{"compound": "Na5CuN2", "space_group": "I4/mmm", "method": "MACE-MPA-0 (machine-learned potential)", "unit cell volume [Å³]": 376.8, "number of atoms in the cell": 16, "volume per atom [Å³]": 23.55}
{"compound": "InAl2NP2", "space_group": "Imm2", "method": "PET-MAD-S 1.6 (machine-learned potential)", "unit cell volume [Å³]": 219.4, "number of formula units Z": 2}
{"compound": "Ga2NP", "space_group": "P-3m1", "method": "LDA", "unit cell volume (Z = 1) [Å³]": 50.95}
{"compound": "Cu2Pb2PBi3", "space_group": "C2", "method": "PBEsol", "unit cell volume (Z = 2) [Å³]": 468.2}
{"compound": "In4BSb5", "space_group": "R3m", "method": "r2SCAN", "unit cell volume (hexagonal axes) [Å³]": 956.7, "number of atoms in the cell": 30}
{"compound": "NiF5", "space_group": "C2/c", "method": "LDA", "unit cell volume [Å³]": 228.6, "number of atoms in the cell": 24}
{"compound": "TaMn4Al3", "space_group": "P4/mmm", "method": "r2SCAN", "unit cell volume [Å³]": 115.5, "number of atoms in the cell": 8}
{"compound": "CoNi", "space_group": "P4/nmm", "method": "LDA", "unit cell volume (4 atoms) [Å³]": 40.14}
{"compound": "CaCd5As4", "space_group": "P-3m1", "method": "r2SCAN", "unit cell volume [Å³]": 238.3, "number of formula units Z": 1, "volume per atom [Å³]": 23.83}
{"compound": "YGaAs2", "space_group": "P-4m2", "method": "PBEsol", "unit cell volume [Å³]": 110.9, "number of atoms in the cell": 4}
{"compound": "Cs2BeTiO4", "space_group": "F-43m", "method": "r2SCAN", "unit cell volume [Å³]": 521.9, "number of atoms in the cell": 32}
{"compound": "CaBAsO5", "space_group": "P3_1", "method": "r2SCAN", "unit cell volume [Å³]": 275.3, "number of formula units Z": 3, "volume per atom [Å³]": 11.47}
{"compound": "GaAl4P5", "space_group": "Imm2", "method": "PET-OMAD-S+D3(BJ) (machine-learned potential)", "unit cell volume (20 atoms) [Å³]": 397.7}
{"compound": "carbon dioxide (CO2)", "space_group": "C2", "method": "SevenNet-0 (machine-learned potential)", "unit cell volume (Z = 8) [Å³]": 227.8}
{"compound": "RbNaCdTe2", "space_group": "I-4m2", "method": "mBEEF", "unit cell volume [Å³]": 356.9, "number of atoms in the cell": 10}
{"compound": "K2AgVS4", "space_group": "Fddd", "method": "LDA", "unit cell volume (Z = 8) [Å³]": 1496, "volume per atom [Å³]": 23.37}